Calculations on magnesium vanadium oxide (Mg3V5O8) (P42/mmc, tetragonal) with r2SCAN+U yield a modulus of rigidity of 112 GPa and a Young's modulus E of 279 GPa.